Calculated properties

Hf4AuCdC2 (P-6m2) was studied in r2SCAN, where its cell volume equals 135.0 Å³, its number of atoms in the cell equals 8 and its volume per atom equals 16.88 Å³.
Within r2SCAN+D3(BJ), Ga3Al2N2P3 (I-4m2) is found to have a cell volume of 317.2 Å³ and a number of formula units Z of 2.
TlGaSe2 (I4/mcm) was studied in PET-MAD-S 1.6 (machine-learned potential), where its cell volume equals 426.3 Å³ and its number of atoms in the cell equals 16.
Within PET-OMAD-S (machine-learned potential), famatinite-type In0.75Ga0.25As (I-42m) is found to have a cell volume (16 atoms) of 428.6 Å³.
V2PtSi2 (Immm) was studied in r2SCAN+rVV10, where its cell volume (10 atoms) equals 136.4 Å³.
Within PBE+D4, Ga2AlAs3 (P3m1) is found to have a cell volume (Z = 1) of 137.8 Å³ and a volume per atom of 22.96 Å³.
Within PET-OMat-S (machine-learned potential), ZrNbCu2 (Pmma) is found to have a cell volume (8 atoms) of 130.8 Å³.
Within CHGNet 0.3.0 (machine-learned potential), cotunnite-type SrCl2 (Pnma) is found to have a cell volume (12 atoms) of 326.9 Å³ and a volume per atom of 27.24 Å³.